Calculated properties

r²SCAN with HSE06 band edges run on LaBiCu2O2Se2 [P4mm], Ni substitutional on Cu (Ni(Cu)), optimal growth conditions for forming the defect finished: formation energy in the +1 charge state with the Fermi level at the valence band maximum = -0.07 eV, formation energy in the 0 charge state with the Fermi level at the valence band maximum = 0.76 eV, formation energy in the -1 charge state with the Fermi level at the valence band maximum = 2.06 eV